CsWSbO6 (Ima2) | PBEsol, quasi-harmonic to first order, at constant pressure | constant-pressure heat capacity at room temperature calculated with PBEsol 172.8 J/(mol K)
NaCl-type ScSb | PBEsol, quasi-harmonic to first order, at constant pressure | constant-pressure heat capacity at room temperature calculated with PBEsol 48.4 J/(mol K)